B5N4As (I-4) | DFT (r2SCAN) | frequency of the lowest Γ-point optical mode (negative values denote imaginary frequencies) 385.9 cm-1 | mean linear expansion coefficient α at room temperature 3.009 ppm/K | α<sub>⊥c</sub>(300 K) 3.097 ppm/K | linear thermal expansion coefficient parallel to the c axis at room temperature 2.834 ppm/K | Grüneisen parameter at room temperature 1.040 | isobaric heat capacity C<sub>p</sub> at room temperature 112.0 J/(mol K)
La2ScAg3Sn4 (P-4m2) | DFT (r2SCAN) | E above hull 76 meV per atom | E<sub>coh</sub> 3.89 eV/atom | D(E<sub>F</sub>) 0.23 per eV per atom | bare electronic specific heat coefficient γ 5.4 mJ/(mol K²) | mass per unit volume 7.31 g/cm³ | formation energy per atom including spin-orbit coupling -0.542 eV/atom